r²SCAN gives LaPO4 [P6222] a field gradient Vzz (La) of -14.4 ×10²¹ V/m², a field gradient's asymmetry (La) of 0.51, a quadrupole coupling size (La) of 71.9 MHz, a highest NQR line (La) of 15.0 MHz, a field gradient Vzz (P) of -0.74 ×10²¹ V/m² and a field gradient's asymmetry (P) of 0.10.

r²SCAN predicts that MgSnTeO6 [P-31c, no. 163] (evaluated at temperature T = 300 K) has a lattice thermal conductivity (a) of 11 W/(m K), a lattice thermal conductivity (b) of 11 W/(m K) and a lattice thermal conductivity (c) of 4.4 W/(m K).

GGA-PBEsol predicts that a gallium atom occupying a copper lattice site (Ga(Cu)) (site 2 of 3) in η2-AlCu [C2/m, no. 12] (20% Ga doping) has a density of states within about 0.4 eV of the Fermi level of 0.295 states/eV per atom.

HSE06 with spin–orbit coupling gives conduction electrons in CsYCdSe3 [Cmcm, no. 63] a Seebeck coefficient at 300 K (doping 1e+18 per cm³) of -471 μV/K, a Seebeck coefficient at 300 K (doping 1e+19 per cm³) of -278 μV/K, a Seebeck coefficient at 300 K (doping 1e+20 per cm³) of -112 μV/K and a Seebeck coefficient at 300 K (doping 1e+21 per cm³) of -47 μV/K.